Simulation summary

cubic Cs2RbCdF6 [Fm-3m, No. 225] / r2SCAN / L*: 46 / a* (CIELAB colour): -34 / colour coordinate b*: 25 / C* value in CIELAB color space: 42
tetragonal V2CoIr [P4/mmm, No. 123] / r2SCAN / density of states at the Fermi level with spin-orbit coupling: 1.03 per eV per atom / E_coh with spin-orbit coupling: 5.39 eV atom⁻¹